DFT results

DFT-r2SCAN predicts that ScAg4 [I4/m] has an electron–phonon coupling constant λ of 0.16, a Σλ_ν/λ for the three lowest phonon branches (ν = 1–3) of 29 %, a superconducting transition temperature of 0.00 K, a superconducting critical temperature T_c (anisotropic calculation) of 0.00 K, an electronic specific heat coefficient γ including electron-phonon enhancement of 5.1 mJ/(K² mol of formula units) and a density of states at the Fermi level for both spins of 0.38 per eV per atom.